| Crystal | Symmetry | System | Functional | Remark | Result |
|---|---|---|---|---|---|
| C8H14O6Se2 | #2 | - | rVV10 | doubtful | conduction-band effective mass 1.76 mₑ |
| SrVTeO6 | P312 | - | r2SCAN | - | pressure coefficient of the band gap dE_g/dP -3.4 meV/GPa; calculated dE_g/d ln V 0.32 eV; calculated direct-gap volume deformation potential a_V 0.33 eV; d ln μ/d ln V of the magnetic moment μ 0.18; bulk modulus under hydrostatic loading 92.4 GPa |
| Cu15O12(AsO4)2 | P-1 | - | r2SCAN | - | volumetric mass density 5.96 g/cm3; energy relative to the most stable decomposition products 32 meV per atom |
| In7AlAs8 | #216 | cerium dopant on an indium site, at (0, 0, 0) on Wyckoff site 4a, growth optimized to form this defect | r2SCAN+rVV10 with HSE06 band edges | - | formation energy with the Fermi level at midgap 2.17 eV |
| KNaYScS4 | #10 | - | PBEsol | - | average volume per atom 23 Å³ per atom |
| Rh2RuIrSe8 | #10 | - | r2SCAN | - | average interband contribution to Im(ε) in the 800–2500 nm range 12 |
| monoclinic hafnium(IV) oxide | #14 | nitrogen dopant on an oxygen site complexed with a vacant oxygen site | r2SCAN | - | binding energy E_b for N_O^+2 + Va_O^+2 -> (N_O–Va_O)^+4 (positive if bound) -0.38 eV; binding energy E_b for N_O^+1 + Va_O^+2 -> (N_O–Va_O)^+3 (positive if bound) 0.21 eV; binding energy E_b for N_O^-1 + Va_O^+2 -> (N_O–Va_O)^+1 (positive if bound) 0.94 eV; binding energy E_b for N_O^-1 + Va_O^+1 -> (N_O–Va_O)^0 (positive if bound) 0.54 eV; binding energy E_b for N_O^-1 + Va_O^0 -> (N_O–Va_O)^-1 (positive if bound) 0.15 eV; binding energy E_b for N_O^-1 + Va_O^-1 -> (N_O–Va_O)^-2 (positive if bound) -0.12 eV |
| Ga7B3 | C2/m | - | r2SCAN | - | magnetic moment 0.0 μ_B/atom |